Simulation summary

| Formula | Symmetry | Functional | Result |
|---|---|---|---|
| CdInBr3 | Pnma, No. 62 | r2SCAN+rVV10 | E_above_hull 0.0 meV/atom; cohesive energy of the solid 2.61 eV per atom; calculated density 5.27 g/cm³ |
| Cu9O2(SeO3)4Cl6 | P1, No. 1 | r2SCAN+U | E_above_hull 2 meV/atom; calculated density 4.14 g/cm³ |